Q: What does SevenNet-l3i5 (machine-learned potential) give for Pd2GeSi (Pmn21)?
A: The cell volume V is 127.5 Å³ and the number of formula units Z is 2.

Q: What does SG4 give for SnPtO4 (I41md)?
A: The cell volume V (Z = 4) is 275.9 Å³ and the volume per atom is 11.50 Å³.

Q: What does PBEsol give for L21-TiNi2Al?
A: The cell volume V (16 atoms) is 197.7 Å³ and the volume per atom is 12.36 Å³.

Task: estimate the optB86b-vdW result for Ga4N3As (P3m1).
Answer: cell volume V 112.2 Å³, number of formula units Z 1 and volume per atom 14.03 Å³

Q: What does HSE06 give for SmBi3O4Cl4 (Pmm2)?
A: The cell volume V (12 atoms) is 237.1 Å³ and the volume per atom is 19.76 Å³.

Q: What does LDA give for Sn2Pb2CGe3 (R3m)?
A: The cell volume V (hexagonal axes, 24 atoms) is 603.3 Å³.

Task: estimate the PBEsol result for cubic LaAlO3 (Pm-3m).
Answer: cell volume V 53.63 Å³ and number of atoms in the cell 5

Task: estimate the MACE-MPA-0 (machine-learned potential) result for LiNbO3 (R3m).
Answer: cell volume V (hexagonal axes) 195.8 Å³ and number of atoms in the cell 15